Computed values

Q: What does r²SCAN give for CaSi on β-Ga2O3(100)?
A: The γ_int is -3.37 J m⁻².

Q: What does r²SCAN give for Nb3Au on F-terminated diamond(001)?
A: The γ_int is -1.95 J m⁻².

Task: estimate the r²SCAN result for the AlGaAs2(001)–ScNi2Ga interface.
Answer: γ_int 0.05 J m⁻²

Q: What does r²SCAN give for the InAs(110)–GdB6 interface?
A: The γ_int is 0.78 J m⁻².

Task: estimate the r²SCAN result for the AlGaN2(0001)–HfN interface.
Answer: γ_int 0.13 J m⁻²

Task: estimate the r²SCAN result for the InGaP2(001)–LaSe interface.
Answer: γ_int 0.21 J m⁻²

Task: estimate the r²SCAN result for the InGaP2(001)–NbB interface.
Answer: γ_int 1.17 J m⁻²

Q: What does r²SCAN give for the c-BN(001)–HfC interface?
A: The γ_int is 4.74 J m⁻².

Task: estimate the r²SCAN result for the CdSe(000-1)–Al interface.
Answer: γ_int 0.284 J m⁻²

Task: estimate the r²SCAN result for the Si(111)–YSb interface.
Answer: γ_int 0.72 J m⁻²

Q: What does r²SCAN give for the AlSb(110)–YAs interface?
A: The γ_int is 0.758 J m⁻².

Q: What does r²SCAN give for the 4H-SiC(000-1)–ScNiSi interface?
A: The γ_int is 1.73 J m⁻².

Task: estimate the r²SCAN result for the AlN(000-1)–ScGa interface.
Answer: γ_int 1.64 J m⁻²

Q: What does r²SCAN give for the Ge(001)–MoSi2 interface?
A: The γ_int is 2.01 J m⁻².

Task: estimate the r²SCAN result for the CdTe(001)–VPd2 interface.
Answer: γ_int 0.59 J m⁻²

Q: What does r²SCAN give for Lu on 4H-SiC(0001)?
A: The γ_int is 0.43 J m⁻².

Q: What does r²SCAN give for the AlGaN2(000-1)–PdZn interface?
A: The γ_int is 1.91 J m⁻².

Q: What does r²SCAN give for the Si(001)–Nb5Si3 interface, with As segregation?
A: The γ_int is 1.44 J m⁻².